Q: What does PET-OMAD-S (machine-learned potential) give for rhombohedral Li2SnMoO6 (R-3)?
A: The unit cell volume (hexagonal axes) is 315.0 Å³, the number of atoms in the cell is 30 and the volume per atom is 10.50 Å³.

Q: What does DFT-PBE give for rhombohedral Na6InAuS4 (R-3)?
A: The unit cell volume (hexagonal axes, 36 atoms) is 930.4 Å³.

Q: What does DFT-PBE give for tetragonal CsRb (P4/mmm)?
A: The unit cell volume is 203.7 Å³ and the number of formula units Z is 1.

Q: What does MACE-MPA-0 (machine-learned potential) give for tetragonal Ta3Cr4 (I4/mmm)?
A: The unit cell volume is 203.9 Å³, the number of atoms in the cell is 14 and the volume per atom is 14.56 Å³.